Formula  Space group  Method  Shear modulus μ [GPa]  E [GPa]  Poisson's ratio  Volumetric mass density [g/cm³]  Inverse volume compressibility [GPa]  Universal anisotropy
SrCaZn₂In₂  P-3m1, No. 164  r2SCAN  33.9  80.6  0.19  5.29  41.3  0.54